ferroelectric orthorhombic HfO2, strontium–scandium defect pair (Sr_Hf–Sc_Hf) / DFT-HSE06 (remark: the host may rearrange around Sc_Hf–Sr_Hf(+2); the host may rearrange around Sr_Hf(+2)) / E_bind (energy released on pairing) for Sc_Hf^× + Sr_Hf^•• ⇌ (Sc_Hf–Sr_Hf)^•• 0.52 eV
rutile GeO2, vacancy–vacancy defect pair (V_O–V_O) / DFT-HSE06 / E_bind (energy released on pairing) for V_O^× + V_O^•• ⇌ (V_O–V_O)^•• 1.92 eV / E_bind (energy released on pairing) for V_O^× + V_O^• ⇌ (V_O–V_O)^• 1.70 eV / E_bind (energy released on pairing) for V_O^× + V_O^× ⇌ (V_O–V_O)^× 1.19 eV
β-Ga2O3 (C2/m), zirconium–carbon defect pair (Zr_Ga–C_O) / PBE0 (remark: C_O–Zr_Ga(+4) has rearranged away from the named sites; C_O–Zr_Ga(+4) may not be converged) / E_bind (energy released on pairing) for C_O^••• + Zr_Ga^• ⇌ (C_O–Zr_Ga)^•••• -1.03 eV
α-SnO, vacancy–gallium defect pair (V_O–Ga_Sn) / DFT-r2SCAN / E_bind (energy released on pairing) for Ga_Sn′ + V_O^•• ⇌ (Ga_Sn–V_O)^• 0.72 eV / E_bind (energy released on pairing) for Ga_Sn′ + V_O^× ⇌ (Ga_Sn–V_O)′ 0.18 eV
zinc-blende AlAs (F-43m), Si on Al's site next to a vacancy of Al / DFT-HSE06 (remark: Si_Al–v_Al can rearrange into a lower defect; v_Al can rearrange into a lower defect) / E_bind (energy released on pairing) for Fermi level in the middle of the gap 0.85 eV / E_bind (energy released on pairing) for Fermi level at the conduction band minimum 1.12 eV / E_bind (energy released on pairing) for neutral defects 1.93 eV
4H-SiC, boron–boron defect pair (B_Si–B_C) / DFT-r2SCAN / E_bind (energy released on pairing) for B_C^× + B_Si′ ⇌ (B_C–B_Si)′ 0.56 eV / E_bind (energy released on pairing) for B_C′ + B_Si′ ⇌ (B_C–B_Si)′′ -0.50 eV
hexagonal La2O3, vacancy–nitrogen defect pair (V_O–N_O) / PBE0 (remark: N_O–v_O(+7) has rearranged away from the named sites; N_O–v_O(+7) may not be converged; the host may rearrange around N_O(+5); N_O(+5) may not be converged; a level of N_O–v_O may be missing) / E_bind (energy released on pairing) for N_O^••••• + V_O^•• ⇌ (N_O–V_O)^••••••• -0.87 eV
rutile SnO2 (P42/mnm), Ga on Sn's site next to N on O's site / DFT-HSE06 (remark: Ga_Sn–N_O(+3) has rearranged away from the named sites; N_O(+4) may not be converged; the host may rearrange around N_O(+4)) / E_bind (energy released on pairing) for Ga_Sn′ + N_O^•••• ⇌ (Ga_Sn–N_O)^••• 3.89 eV
wurtzite GaN, manganese–arsenic defect pair (Mn_Ga–As_N) / DFT-HSE06 / E_bind (energy released on pairing) for As_N^× + Mn_Ga^•• ⇌ (As_N–Mn_Ga)^•• 1.14 eV / E_bind (energy released on pairing) for As_N^× + Mn_Ga^• ⇌ (As_N–Mn_Ga)^• 1.13 eV / E_bind (energy released on pairing) for As_N^× + Mn_Ga^× ⇌ (As_N–Mn_Ga)^× 0.89 eV / E_bind (energy released on pairing) for As_N^× + Mn_Ga′ ⇌ (As_N–Mn_Ga)′ 0.01 eV
CuAu-I ordered InGaAs2 (P-4m2), S on As's site next to S on As's site, an ordered alloy / DFT-HSE06 / E_bind (energy released on pairing) for Fermi level at the valence band maximum -0.24 eV / E_bind (energy released on pairing) for Fermi level in the middle of the gap -0.24 eV / E_bind (energy released on pairing) for Fermi level at the conduction band minimum -0.24 eV / E_bind (energy released on pairing) for neutral defects -0.24 eV
diamond cubic Si, bismuth–aluminum defect pair (Bi_Si–Al_Si) / DFT-r2SCAN / E_bind (energy released on pairing) for Al_Si′ + Bi_Si^• ⇌ (Al_Si–Bi_Si)^× 0.64 eV
ordered Hf0.5Zr0.5O2 (Pc), tungsten–aluminum defect pair (W_Hf–Al_Hf), ordered alloy structure / DFT-HSE06 (remark: some electrons of Al_Hf–W_Hf(-5) may be the host's own; Al_Hf–W_Hf(-5) may not be converged; some electrons of W_Hf(-4) may be the host's own) / E_bind (energy released on pairing) for Al_Hf′ + W_Hf′′′′ ⇌ (Al_Hf–W_Hf)′′′′′ -0.06 eV
2H-WSe2, vacancy–rhenium defect pair (V_Se–Re_W) / DFT-HSE06 (remark: the donor level of Re_W is probably too deep) / E_bind (energy released on pairing) for Re_W^• + V_Se^× ⇌ (Re_W–V_Se)^• 0.00 eV / E_bind (energy released on pairing) for Re_W^× + V_Se^× ⇌ (Re_W–V_Se)^× 0.78 eV / E_bind (energy released on pairing) for Re_W^× + V_Se′ ⇌ (Re_W–V_Se)′ 0.93 eV
cubic Y2O3, hafnium–germanium defect pair (Hf_Y–Ge_Y) / PBE0 (remark: some electrons of Ge_Y(-2) may be the host's own) / E_bind (energy released on pairing) for Ge_Y′′ + Hf_Y^• ⇌ (Ge_Y–Hf_Y)′ 0.94 eV / E_bind (energy released on pairing) for Ge_Y′′ + Hf_Y^× ⇌ (Ge_Y–Hf_Y)′′ 1.04 eV
cubic In2O3, tungsten–magnesium defect pair (W_In–Mg_In) / DFT-HSE06 (remark: the host may rearrange around Mg_In(+1)) / E_bind (energy released on pairing) for Fermi level at the host's own trapped hole's level 0.38 eV
alpha-quartz SiO2, phosphorus–carbon defect pair (P_Si–C_O) / PBE0 / E_bind (energy released on pairing) for C_O′ + P_Si^• ⇌ (C_O–P_Si)^× 2.49 eV